compound; space group; expt.; method; E_f [eV/atom]
C40 VSi2; P6222; formation enthalpy -30 kcal/mol (298 K); RPA@r²SCAN; -0.4
tetragonal calcium titanate; -; CaTiO3 (Pnma): formation enthalpy -1660.6 kJ/mol (298 K); r2SCAN; -3.4
Mg2ZnAl9; P4/mmm; -; r2SCAN; 0.0
YNiRhGe2; P4/nmm; -; r2SCAN; -0.9